Calculated properties

With r²SCAN, we obtain for BaMg11 (I41/amd, no. 141) a DOS(EF) of 0.31 per eV per atom. Calculations on ZnTi2Se4 (Fd-3m, no. 227) with r²SCAN yield a ΔEf of -1.18 eV per atom. Calculations on Rh4NiRuAl6 (I4/mmm, no. 139) with r²SCAN yield a D(E) averaged from about 0.4 eV below to about 0.4 eV above EF of 0.293 states/eV per atom. With r²SCAN, we obtain for Zn8Ga2Al (C2/m, no. 12) a reflectance at a wavelength of 450 nm of 79 %, a reflectance at a wavelength of 550 nm of 77 %, a reflectance at a wavelength of 633 nm of 79 % and a reflectance at a wavelength of 650 nm of 79 %. With r2SCAN+rVV10, we obtain for Tl2PaNpSe4 (P2/m, no. 10) a density of states at the Fermi energy including spin-orbit interaction of 0.49 per eV per atom. With r2SCAN with hybrid band edges, we obtain for amorphous Zr0.8Hf0.2O1.45N0.36 on SiGe (remark: a learned potential made the glass; this method failed its lab check) an electron barrier height of 1.358 eV and a hole barrier height of 2.217 eV. With HSE, we obtain for thortveitite-type scandium pyrogermanate a theoretical Eg of 6.38 eV. With r²SCAN, we obtain for MgZnSi2As4 (I-4, no. 82) a Zn 3d PDOS per atom integrated over occupied states of 10, an occupied Zn 3d band center relative to the valence band maximum of -6.79 eV, a Si 3p PDOS per atom integrated over occupied states of 2.4, an As 4s PDOS per atom integrated over occupied states of 1.6, an occupied As 4s band center relative to the valence band maximum of -10.77 eV and an As 4p PDOS per atom integrated over occupied states of 4.1. With r²SCAN, we obtain for AgPb2NpO8 (C2/m, no. 12) a density of states at the Fermi energy including spin-orbit interaction of 0.10 per eV per atom. With r²SCAN, we obtain for MgCrPt6 (P4/mmm) an average Bader charge of Mg of 1.66 e, an average Bader charge of Cr of 1.20 e and an average Bader charge of Pt of -0.48 e. Calculations on Hg2Be4Se3Te3 (P3m1, no. 156) with PET-OMat-S (machine-learned potential) yield a shear modulus (VRH average) of 24.08 GPa, an E_VRH of 62.37 GPa, a single-crystal elastic constant C11 of 77.12 GPa, a single-crystal elastic constant C12 of 29.36 GPa, a single-crystal elastic constant C13 of 33.63 GPa and a single-crystal elastic constant C33 of 120.0 GPa. Calculations on RuNbO4 (C2/m, no. 12) with r²SCAN (remark: the magnetic order is undecided) yield a maximum local moment m_max of 0.60 μ_B, a magnetization of 0.00 T, an absolute value of the spin polarization at EF of 0.00 % and an energy by which FM order is favored over the best competing order of -1 meV per magnetic atom. With GGA-PBEsol, we obtain for CdHg4Te5 (I-4, no. 82) a ΔEf of -0.19 eV per atom. With HSE06+SOC, we obtain for electrons in Ba3Mg2Sb4 (C2/m, no. 12) a thermopower S with 1e+18 carriers/cm³ at 300 K of -20 μV/K, a thermopower S with 1e+19 carriers/cm³ at 300 K of -37 μV/K and a thermopower S with 1e+20 carriers/cm³ at 300 K of -81 μV/K. With r²SCAN, we obtain for Ta3C2 (R-3m) a ΔEf of -0.71 eV per atom. With HSE, we obtain for CuFeP2O7 (P1, no. 1) a magnitude of the largest Fe magnetic moment within atomic spheres of 3.44 μ_B and a magnitude of the largest Cu magnetic moment within atomic spheres of 0.76 μ_B. Calculations on Ti2WIn (P4/mmm, no. 123) (+3% [110] uniaxial strain) with HSE03+SOC yield a V/N of 17.6 Å^3/atom. With r²SCAN, we obtain for Rb2ZnH4 (Pnma, no. 62) a Rb 4p PDOS per atom integrated over occupied states of 6.0, an occupied Rb 4p band center relative to the valence band maximum of -9.92 eV, a Zn 3d PDOS per atom integrated over occupied states of 10, an occupied Zn 3d band center relative to the valence band maximum of -4.83 eV, a H 1s PDOS per atom integrated over occupied states of 1.6 and an occupied H 1s band center relative to the valence band maximum of -1.19 eV. With r²SCAN, we obtain for La3CuAu2 (Cmmm, no. 65) a second-order elastic constant C44 of 20.2 GPa, a second-order elastic constant C55 of 21.1 GPa and a second-order elastic constant C66 of 20.3 GPa. With r²SCAN, we obtain for Cd4MgSe5 (I-4m2, no. 119) a frequency of the lowest Γ-point optical mode (negative values denote imaginary frequencies) of 35.46 cm^-1, a ⟨ε∞⟩ of 5.940 and a n∞ (orientational average) of 2.437. Calculations on Rb2CuBr5 (I4mm, no. 107) with r2SCAN+rVV10 shifted to the HSE06 gap yield a theoretical absorption onset relative to the band gap of 0.06 eV, an absorption threshold for vertical transitions at α = 10 μm⁻¹ of 1.05 eV, a linear absorption coefficient (direct transitions, 589 nm) of 33 per μm and an ideal solar conversion efficiency of a 0.5 micron thick PV cell without phonon-assisted absorption of 28.2 %. With r²SCAN, we obtain for Y12Ni6Tl(110) surface (Im-3, no. 204) a surface energy σ of 1.17 J m⁻². With r²SCAN, we obtain for YSb2O4Cl (P4/mmm, no. 123) a hole eff. mass (directional harmonic avg.) of 0.786 m_0, a shear modulus (VRH average) of 46.28 GPa, an E_VRH of 117.5 GPa, a single-crystal elastic constant C11 of 197.7 GPa and a single-crystal elastic constant C12 of 107.4 GPa. Calculations on Ta2SiSeTe (P3m1) (+2% uniaxial strain along [1-100]) with r2SCAN+D3(BJ) yield a V/N of 21.8 Å^3/atom.